With HSE06, we obtain for monoclinic Na₂Cr(CO₃)(PO₄) [P2₁/m] a calculated Eg of 5.3 eV.